r2SCAN run on CaMn2O4 marokite finished: total magnetic moment per formula unit = 0.00 μB
rev-vdW-DF2 run on VFeS2F2 in Pmm2 (remark: another spin order may be lower) finished: total magnetic moment per formula unit = 3.19 μB
r2SCAN+rVV10 run on YPaBr8 in No. 8 finished: total magnetic moment per formula unit = 0.00 μB
LAK run on Ba8Ca8Mg7SiP16 in No. 6 (remark: the magnetic order is undecided) finished: total magnetic moment per formula unit = 0.93 μB
r2SCAN+rVV10 run on mercury telluride in No. 223 finished: total magnetic moment per formula unit = 0.00 μB
r2SCAN run on LaCuZrN2 in P4/nmm finished: total magnetic moment per formula unit = 0.00 μB
r2SCAN+rVV10 run on lithium dysprosium double tungstate in No. 13 (remark: 4f moments left out) finished: total magnetic moment per formula unit = 0.00 μB
r2SCAN+rVV10 run on CsRb3Cl4 in No. 229 finished: total magnetic moment per formula unit = 0.00 μB
r2SCAN+rVV10 run on NiAs-type CoS in P63/mmc finished: total magnetic moment per formula unit = 0.00 μB
PBEsol run on YbFeGe in No. 12 (remark: other calculations of this phase find no net moment) finished: total magnetic moment per formula unit = 1.17 μB
r2SCAN run on PtCo5Al6 in No. 65 finished: total magnetic moment per formula unit = 2.42 μB
SCAN run on Co3Al in Fm-3m finished: total magnetic moment per formula unit = 4.92 μB
PBE+D3(BJ) run on VNbS4 in P-6m2 (remark: another spin order may be lower) finished: total magnetic moment per formula unit = 0.95 μB
r2SCAN+U run on Li2BaMnV2O8 in No. 147 finished: total magnetic moment per formula unit = 0.00 μB
PBE run on V2Fe2Nb2Sn5 in No. 72 (remark: another spin order may be lower) finished: total magnetic moment per formula unit = 7.3 μB
r2SCAN run on Eu2Ti2O5 in No. 123 (remark: another spin order may be lower) finished: total magnetic moment per formula unit = 14.01 μB